Computed values

At the r2SCAN level, VAu2 (Immm) shows a calculated band gap with spin-orbit coupling of 0.00 eV.
At the HSE06 level, a random substitutional alloy of W0.5Mo0.5O3 (P21/c) shows a calculated band gap with spin-orbit coupling of 2.76 eV and a calculated gap bowing of 0.30 eV.